DFT results

Ni1 O6 Te1 Ti1 (space group P4_2nm) (temperature: 300, grain: 50) was studied in Boltzmann equation in the hybrid HSE06, where its mean width of the phonons, as a share of their frequency, at 300 K by the Boltzmann equation in HSE06 equals 1.30 % and its share of the lattice thermal conductivity that is tunnelling between modes at 300 K by the Boltzmann equation in HSE06 equals 2.77 %.